Computed values

| Crystal | Space group | Case | Method | Remark | Result |
|---|---|---|---|---|---|
| ordered InP0.6Sb0.4 | Imm2, #44 | - | HSE06 | - | calculated minimum direct energy gap 0.263 eV |
| Li2Ba4SrGa2P4H2S2 | P21/c, #14 | - | r2SCAN | - | enthalpy of formation -1.22 eV per atom |
| Fm-3m TiC(100) on Fm-3m Au(111), fit 3 | - | - | r²SCAN+rVV10 | - | ideal work of separation (W_sep) 1.74 J m-2; smallest cross-interface atomic separation 2.20 angstrom; contact potential difference (CPD) -0.700 eV |
| Zr4Co4Ge7 | I4/mmm, #139 | - | r2SCAN | - | modulus of rigidity 99.7 GPa; elastic modulus 245 GPa; Poisson's ratio 0.23; mass density 8.11 g/cm^3; hydrostatic bulk modulus 151 GPa |
| PbMgCdF6 | P-31c, #163 | - | r2SCAN | - | hull distance 51 meV per atom; cohesion energy 4.12 eV per atom; mass density 5.52 g/cm^3; E_form (SOC) -2.870 eV per atom |
| Sc2Pd3 | Cmcm, #63 | - | r2SCAN | - | B0 126 GPa |
| NiAs2O6 | P-31m, #162 | (10-11) face, O termination above O and As, from the bulk band edges | r²SCAN+U | - | CBM depth below vacuum 4.95 eV |
| Pd5Pt5Al2 | C2/m, #12 | - | r2SCAN | - | 450 nm reflectance 60 %; 550 nm reflectance 64 %; 633 nm reflectance 69 %; 650 nm reflectance 69 % |
| TiTe2(0001) [P-3m1]/VH2(111) [Fm-3m] interface | - | - | r²SCAN+rVV10 | - | ideal work of separation (W_sep) 0.61 J m-2; smallest cross-interface atomic separation 2.55 angstrom; contact potential difference (CPD) 0.58 eV |
| bronze-phase titania | - | point defect O_i | DD-RSH-CAM | - | triple donor level (3+/2+) above Ev 1.43 eV; triple donor level (3+/2+) below Ec 4.05 eV; double donor level (2+/+) above Ev 2.07 eV; double donor level (2+/+) below Ec 3.40 eV; donor level (+/0) above Ev 2.65 eV; donor level (+/0) below Ec 2.83 eV |
| MgS–ZnSeTe (Te fraction 0.3125) heterointerface, pseudomorphic on GaAs(001) | - | - | HSE06+SOC | - | conduction-band offset (ZnSe0.6875Te0.3125 minus MgS) -0.441 eV; valence-band offset (MgS minus ZnSe0.6875Te0.3125) -2.259 eV; calculated band gap Eg of MgS 4.534 eV; calculated band gap Eg of ZnSe0.6875Te0.3125 1.835 eV |
| Y2HfAs3 | P-3m1, #164 | - | r2SCAN | - | average Bader volume per Y atom 15.3 Å^3; average Bader volume per Hf atom 14.8 Å^3; average Bader volume per As atom 30.3 Å^3 |
| Hf2PdAu6 | C2/m, #12 | - | r2SCAN | - | Vzz at the Pd nucleus -9.22 ×10²¹ V/m²; electric field gradient asymmetry η at the palladium nucleus 0.30 |
| CoAl(110)/TaSi2(0001) | - | - | r²SCAN+rVV10 | - | separation work 4.23 J m-2; work of adhesion Wad (at most 2γ_metal) 4.23 J m-2; equilibrium wetting angle θeq 54 degrees; interface spacing 2.07 angstrom |
| Ca2MgGaN | P4/mmm, #123 | - | r2SCAN | - | Re(ε) at 633 nm 2.2; optical dielectric constant (imaginary part, 633 nm) 3.5 |
| non-crystalline SiCaBON (26.5 at.% Si, 7.7 at.% Ca, 6.5 at.% B, 36.7 at.% O and 22.5 at.% N) | - | - | r²SCAN+rVV10 | a learned potential made the glass | harmonic cV at 100 K 0.249 J/(g K); harmonic cV at 150 K 0.401 J/(g K); harmonic cV at 200 K 0.531 J/(g K); harmonic cV at 250 K 0.640 J/(g K); harmonic cV at 300 K 0.732 J/(g K); harmonic cV at 400 K 0.871 J/(g K) |
| Cr5Te6Se2 | C2/m, #12 | - | r2SCAN | - | B0 43 GPa |
| Ti2Cr4Si5 | Ibam, #72 | - | r2SCAN | - | electronic DOS at the Fermi energy 0.56 per eV per atom |
| La2Ru | C2/m, #12 | - | r²SCAN+rVV10 | - | La 5d PDOS per atom integrated over occupied states 2.2; EF-referenced center of mass of the occupied La 5d partial DOS -1.70 eV; La 4f PDOS per atom integrated over occupied states 0.2; EF-referenced center of mass of the occupied La 4f partial DOS -1.69 eV; Ru 4d PDOS per atom integrated over occupied states 7.3; EF-referenced center of mass of the occupied Ru 4d partial DOS -2.11 eV |
| Nb4CrSi3 | I4/mcm | (310) surface | r2SCAN | - | surface energy per unit area 2.59 J m-2 |
| Hf3GaN2 | Immm | - | vdW-DF-cx | - | calculated band gap Eg 0.00 eV |
| rubidium calcium carbonate fluoride | P-62m, #189 | - | r2SCAN | - | highest polar LO phonon frequency 1535 1/cm |
| Au2ScO4 | C2/c | - | r2SCAN | - | hull distance 131 meV per atom; cohesion energy 4.52 eV per atom; mass density 10.05 g/cm^3; E_form (SOC) -1.362 eV per atom |
| Na2Ni3(PO4)2(OH)2 | C2/m, #12 | - | HSE06 | - | calculated Eg^dir 5.36 eV |